ClF in P21/c, at 6 GPa by HSE06+D3 → first-shell Cl bond distance (max.) 1.626 Å, relative volume variation -28.43 %